First-principles data

| Crystal | Space group | Functional | Result |
|---|---|---|---|
| C15 CaNi₂ | - | r2SCAN+SOC | Ni orbital magnetic moment (spin quantization axis along a) 0.019 Bohr magnetons |
| CuMn₂(PO₄)₂ | P1̄ | r2SCAN+SOC | orbital moment μL of Cu for spins parallel to [1 −0.77 0.49] 0.026 Bohr magnetons; orbital moment μL of Cu for spins parallel to [0.64 1 −0.17] 0.023 Bohr magnetons |